crystal	space group	theory	remark	result
CCPS	#14	r²SCAN+rVV10	-	interlayer sliding barrier 2.07 meV Å⁻²
Pt2Sn3 on CdS(0001)	-	r²SCAN with HSE06 band edges	this method failed its lab check	electron injection barrier -0.14 eV; hole injection barrier 2.30 eV